{"compound": "Mn", "space_group": "P4132", "system": "neutral Mn vacancy, site 8c at 0.06 0.06 0.06, Mn-rich", "method": "r2SCAN", "formation energy of the unrelaxed defect [eV]": 2.05, "change in net magnetisation [μ_B]": 3.4}
{"compound": "Zr3Gd4O12", "space_group": "P-1", "system": "neutral V_Gd center, under Gd-rich conditions, 2i site with fractional coordinates 0.38, 0.7, 0.87", "method": "r2SCAN", "formation energy of the unrelaxed defect [eV]": 15.53, "change in net magnetisation [μ_B]": 6}
{"compound": "2H-AlCuO2", "system": "neutral V_O center, O-rich", "method": "r2SCAN", "formation energy of the unrelaxed defect [eV]": 6.53, "change in net magnetisation [μ_B]": 0.0}
{"compound": "Ga4SrO7", "space_group": "C2/c", "system": "neutral V_Ga center, 8f position, fractional coordinates 0.12, 0.44, 0.76, gallium-rich environment", "method": "r2SCAN", "formation energy of the unrelaxed defect [eV]": 10.64, "change in net magnetisation [μ_B]": 1}
{"compound": "painite (CaAl9ZrO18B)", "system": "neutral V_Al center, Wyckoff position 6h (0.01, 0.34, 0.25), in the Al-rich limit", "method": "r2SCAN", "formation energy of the unrelaxed defect [eV]": 14.03, "change in net magnetisation [μ_B]": 1}
{"compound": "EuZn5", "space_group": "P6/mmm", "system": "neutral Eu vacancy, Eu-rich", "method": "r2SCAN", "formation energy of the unrelaxed defect [eV]": 3.12, "change in net magnetisation [μ_B]": 7.2}
{"compound": "MnFe2Al3", "space_group": "Pmmm", "system": "neutral Al vacancy, site 2t at 0.5 0.5 0.17, Al-rich", "method": "r2SCAN", "formation energy of the unrelaxed defect [eV]": 2.58}
{"compound": "Zr4Al3", "space_group": "P6/mmm", "system": "neutral Zr vacancy, site 2e at 0 0 0.24, Zr-rich", "method": "r2SCAN", "formation energy of the unrelaxed defect [eV]": 3.18}
{"compound": "Y2BaO4", "space_group": "Pnma", "system": "neutral V_Y center, Wyckoff position 4c at (0.07, 0.25, 0.39), Y-rich limit", "method": "r2SCAN", "formation energy of the unrelaxed defect [eV]": 14.96, "change in net magnetisation [μ_B]": 1}
{"compound": "BaZnO2", "space_group": "P3121", "system": "neutral Zn vacancy, Zn-rich", "method": "r2SCAN", "formation energy of the unrelaxed defect [eV]": 6.03, "change in net magnetisation [μ_B]": 2}
{"compound": "Cd2EuP2", "space_group": "P-3m1", "system": "neutral V_P center, P-rich", "method": "r2SCAN", "formation energy of the unrelaxed defect [eV]": 2.90, "change in net magnetisation [μ_B]": 0.8}
{"compound": "La3BiO6", "space_group": "R-3", "system": "neutral O vacancy, site 18f at 0.03 0.22 0.4, O-rich", "method": "r2SCAN", "formation energy of the unrelaxed defect [eV]": 5.76, "change in net magnetisation [μ_B]": 0.0}
{"compound": "W2As3", "space_group": "C2/m", "system": "neutral As vacancy, site 4i at 0.39 0 0.87, As-rich", "method": "r2SCAN", "formation energy of the unrelaxed defect [eV]": 2.69, "change in net magnetisation [μ_B]": 0.0}
{"compound": "RuTb2B6", "space_group": "Pbam", "system": "neutral V_Tb center, 4g site at (0.06, 0.13, 0), under Tb-rich conditions", "method": "r2SCAN", "formation energy of the unrelaxed defect [eV]": 4.86, "net magnetic moment change without the 4f contribution [μ_B]": 0.0}
{"compound": "Ba5Si8O21", "space_group": "C2/c", "system": "neutral V_O center, Wyckoff 4e, x = 0, y = 0.95, z = 0.25, oxygen-rich growth conditions", "method": "r2SCAN", "formation energy of the unrelaxed defect [eV]": 6.69, "change in net magnetisation [μ_B]": 0.0}
{"compound": "rhombohedral Mo4GaS8", "system": "neutral V_S center, 3a site (0, 0, 0.14), S-rich conditions", "method": "r2SCAN", "formation energy of the unrelaxed defect [eV]": 3.79, "change in net magnetisation [μ_B]": 0.0}
{"compound": "LaBa2SbO6", "space_group": "C2/m", "system": "neutral V_O center, 8j site at (0.03, 0.27, 0.3), O-rich conditions", "method": "r2SCAN", "formation energy of the unrelaxed defect [eV]": 5.41, "change in net magnetisation [μ_B]": 0.0}